Compound  Symmetry  Functional  Thin-film extinction coefficient (k) at λ = 193 nm  Real part of the film's complex refractive index at 193 nm
tetragonal Ge2 Mn2 Na1  I4/mmm  r2SCAN, with independent particles  2.01  1.46
orthorhombic O4 Rh1 V1  Cmcm  r2SCAN with the gap of HSE06, with independent particles  1.58  2.82
tetragonal Bi2 Sn1 Zn1  I-42d  r2SCAN+rVV10, with independent particles  1.98  0.82
tetragonal Ga3 La2 O10 Pd11 Th4  P4mm  r2SCAN, with independent particles  1.16  2.15